Computed values

When MgO2Sr (P4/nmm) is calculated with MACE-MPA-0 (machine-learned potential), the unit cell volume is 114.0 Å³ and the number of formula units Z is 2.

When ordered Zn0.5Cd0.5Se (R3m) is calculated with DFT (PBEsol), the unit cell volume (hexagonal axes) is 605.7 Å³ and the number of atoms in the cell is 24.

When 1T-PtTe2 is calculated with revTPSS, the unit cell volume (Z = 1) is 74.17 Å³.

When PbSe2Zn (R-3m) is calculated with PET-OMAD-S (machine-learned potential), the unit cell volume (hexagonal axes, Z = 3) is 274.9 Å³.

We ran r2SCAN meta-GGA on K2Ti2O5 (C2/m) and found that its unit cell volume (18 atoms) is 280.1 Å³.

When Al3AsGa3Sb5 (P3m1) is calculated with DFT (PBE), the unit cell volume (Z = 1) is 352.3 Å³ and the volume per atom is 29.36 Å³.

When As3InO12Sc2 (Imma) is calculated with r2SCAN meta-GGA, the unit cell volume (72 atoms) is 843.1 Å³ and the volume per atom is 11.71 Å³.

When orthorhombic O3SnSr (Pnma) is calculated with DFT (PBEsol), the unit cell volume (20 atoms) is 264.5 Å³.

When SnPb3S3Se (R3m) is calculated with DFT (PBEsol), the unit cell volume (hexagonal axes, Z = 3) is 620.2 Å³.

We ran r2SCAN+U on InGaV2O6 (Pna21) and found that its unit cell volume is 451.2 Å³, its number of formula units Z is 4 and its volume per atom is 11.28 Å³.

When ordered InP0.4As0.4Sb0.2 (R3m) is calculated with PET-MAD-S 1.6 (machine-learned potential), the unit cell volume (hexagonal axes, 30 atoms) is 854.8 Å³.

When C4Hf4PZr (R3m) is calculated with DFT (PBE), the unit cell volume (hexagonal axes, 30 atoms) is 409.7 Å³ and the volume per atom is 13.66 Å³.

We ran r2SCAN meta-GGA on F2O4SbTa (Ima2) and found that its unit cell volume (32 atoms) is 573.8 Å³ and its volume per atom is 17.93 Å³.

When O12ReSc6 (R-3) is calculated with DFT (PBEsol), the unit cell volume (hexagonal axes, 57 atoms) is 636.1 Å³.

When V3Ta2NbC6 (P-6) is calculated with DFT (PBEsol), the unit cell volume (12 atoms) is 132.7 Å³.

When GeNiPd3Sb3 (Pm) is calculated with r2SCAN meta-GGA, the unit cell volume (Z = 1) is 151.0 Å³.

We ran rSCAN on HgTe (F-43m) and found that its unit cell volume is 285.6 Å³ and its number of formula units Z is 4.

We ran PET-OMAD-S (machine-learned potential) on InO3Sc (R3c) and found that its unit cell volume (hexagonal axes, 30 atoms) is 365.0 Å³.

We ran r2SCAN meta-GGA on N2Ra (C2/c) and found that its unit cell volume (Z = 4) is 242.0 Å³.

We ran r2SCAN+rVV10 on AgPo2Y (P-42_1m) and found that its unit cell volume (8 atoms) is 250.0 Å³.

We ran DFT (PBEsol) on BaPb5Sr2Ta4O18 (P-6) and found that its unit cell volume (30 atoms) is 476.5 Å³.

When C2La2Pb3SiW4 (I4mm) is calculated with HISS, the unit cell volume is 459.5 Å³, the number of formula units Z is 2 and the volume per atom is 19.15 Å³.

We ran r2SCAN+D3(BJ) on CSe2TaV (P3m1) and found that its unit cell volume (5 atoms) is 79.86 Å³ and its volume per atom is 15.97 Å³.

When ClCs2HO (P2_1/m) is calculated with DFT (PBEsol), the unit cell volume is 273.7 Å³ and the number of formula units Z is 2.